Calculated properties

Task: estimate the DFT (r2SCAN) result for NaEuVO4 (sodium europium vanadium oxide) [Cmcm].
Answer: ΔE_hull 18 meV per atom, E_coh per atom 5.57 eV atom⁻¹, DOS at the Fermi level 0.11 per eV per atom, band value of the electronic specific heat coefficient 1.75 mJ/(mol K²) and volumetric mass density 4.64 g/cm3

Q: What does PET-MAD, harmonic, on a structure that the potential relaxed and DFT didn't give for HfRu2Se6 [Pm]?
A: The upper-to-lower edge frequency ratio of the lowest phonon band gap (machine-learning potential, 1 if no gap) is 1, the zero-point vibrational energy (ZPVE) from a machine-learning interatomic potential is 32.1 meV per atom and the vibrational entropy at 298 K by a learned potential is 291.6 J/(mol K).

Q: What does r2SCAN+rVV10 give for Cs3Cu2Br5 [Pnma]?
A: The phonon contribution to the entropy (T = 50 K) is 138 J/(mol K), the phonon contribution to the entropy (T = 100 K) is 272 J/(mol K), the phonon contribution to the entropy (T = 200 K) is 431 J/(mol K), the phonon contribution to the entropy (T = 298 K) is 528 J/(mol K), the phonon contribution to the entropy (T = 600 K) is 701 J/(mol K) and the phonon contribution to the entropy (T = 1000 K) is 828 J/(mol K).

Q: What does DFT (r2SCAN) give for MnGa4 [Im-3m]?
A: The constant-volume heat capacity (Cv, 50 K) is 39.0 J/(mol K), the constant-volume heat capacity (Cv, 100 K) is 78.0 J/(mol K), the constant-volume heat capacity (Cv, 200 K) is 107.5 J/(mol K), the constant-volume heat capacity (Cv, 298 K) is 116.5 J/(mol K), the constant-volume heat capacity (Cv, 600 K) is 122.5 J/(mol K) and the constant-volume heat capacity (Cv, 1000 K) is 124.0 J/(mol K).

Task: estimate the r2SCAN+rVV10 result for AuSnTe (gold tin telluride) [Pmn21].
Answer: ΔE_hull 30 meV per atom, E_coh per atom 3.43 eV atom⁻¹, DOS at the Fermi level 0.43 per eV per atom, band value of the electronic specific heat coefficient 3.06 mJ/(mol K²), volumetric mass density 9.15 g/cm3 and E_form (SOC) -0.169 eV atom⁻¹

Task: estimate the DFT (PBEsol) result for CaF2 (calcium fluoride) [Pnma].
Answer: lowest zone-centre optic mode frequency (negative when imaginary) 85.89 cm-1, mean coefficient of linear thermal expansion at T = 300 K 19.57 ppm/°C, thermodynamic Grüneisen parameter γth at 300 K 1.567, Cp at 300 K 67.47 J/(mol K) and S at 298.15 K 72.39 J/(mol K)
In experiments on CaF2 (Fm-3m), the heat capacity is 67.03 J/(mol K). In experiments on CaF2 (fluorite, Fm-3m), the linear thermal expansion coefficient is 19.5 10⁻⁶/K (273 to 373 K) and the standard entropy is 68.87 J/(mol K) (298.15 K). In experiments on CaF2 (phase not stated), the Grüneisen parameter is 1.83 (thermal Grüneisen parameter).

Q: What does PBEsol+DMFT give for Heusler NbCo2Al [Fm-3m] (-1.5% uniaxial strain along [001])?
A: The coefficient of the T-linear term in the electronic heat capacity is 25.356 mJ/(mol K²).

Q: What does DFT (r2SCAN) give for intermetallic ErCoGa [Pnma]?
A: The ΔE_hull is 14 meV per atom, the DOS at the Fermi level is 0.61 per eV per atom, the band value of the electronic specific heat coefficient is 4.29 mJ/(mol K²), the volumetric mass density is 9.35 g/cm3 and the total magnetization excluding 4f moments is 0.00 μB per formula unit.